DFT results

rhombohedral Ti2Mo4CoAl (R-3m) | DFT (r2SCAN) | unit cell volume (hexagonal axes): 362.4 Å³ | number of formula units Z: 3
monoclinic GeSn5N8 (Pm) | DFT-PBE | unit cell volume (14 atoms): 227.3 Å³